{"compound": "Ni₅LiGe₃", "space_group": "No. 193", "method": "DFT-r2SCAN", "conventional cell volume (Z = 2) [Å³]": 211.7, "volume per atom [Å³]": 11.76}
{"compound": "SC16 GaAs", "space_group": "No. 205", "method": "PET-MAD-S 1.6+D3(BJ) (machine-learned potential)", "volume of the conventional unit cell [Å³]": 331.6, "number of atoms in the cell": 16, "volume per atom [Å³]": 20.72}